crystal, symmetry, theory, result, experiment
CaAg3Ni4O12, Im-3, HSE06, sizes of the largest moments within atomic spheres (Ni) 1.05 μB; sizes of the largest moments within atomic spheres (O) 0.11 μB, -
Fr3FeF6, Fm-3m, HSE06, sizes of the largest moments within atomic spheres (Fe) 4.13 μB, -
LiCuPdCl6, P4_2nm, HSE06, sizes of the largest moments within atomic spheres (Cu) 0.64 μB; sizes of the largest moments within atomic spheres (Pd) 0.55 μB, -
FeOF (iron(III) oxyfluoride), Pmn2_1, HSE06, sizes of the largest moments within atomic spheres (Fe) 3.91 μB; sizes of the largest moments within atomic spheres (O) 0.12 μB, "FeOF (tetragonal, P42/mnm): ordered moment = 4.8 μB (for Fe, neutron diffraction)"
NiCo2Ti3(PO4)6, R3, HSE06, sizes of the largest moments within atomic spheres (Co) 2.70 μB; sizes of the largest moments within atomic spheres (Ni) 1.74 μB, -
BiCuIrO5, Cc, HSE06, sizes of the largest moments within atomic spheres (Ir) 0.73 μB; sizes of the largest moments within atomic spheres (Cu) 0.72 μB; sizes of the largest moments within atomic spheres (O) 0.27 μB, -
Ca5Mn4O9, Cm, HSE06, sizes of the largest moments within atomic spheres (Mn) 4.32 μB, -
Ba2CuSnS5, Cmc21, HSE06, sizes of the largest moments within atomic spheres (Cu) 0.36 μB; sizes of the largest moments within atomic spheres (S) 0.22 μB, -
Ca2NiSbO6, P2_1/m, HSE06, sizes of the largest moments within atomic spheres (Ni) 1.15 μB; sizes of the largest moments within atomic spheres (O) 0.21 μB, -
KSr2TiCl8, P2/m, HSE06, sizes of the largest moments within atomic spheres (Ti) 0.83 μB, -
Cs3AgCo2Cl8, P-3m1, HSE06, sizes of the largest moments within atomic spheres (Co) 2.57 μB, -
Cu6SnO8, Fm-3m, HSE06, sizes of the largest moments within atomic spheres (Cu) 0.69 μB, -